Computed values

formula  space group  functional  unit-cell volume (Z = 1) [Å³]  volume per atom [Å³]
Mg2Bi  P-6m2  r2SCAN meta-GGA  77.68  25.89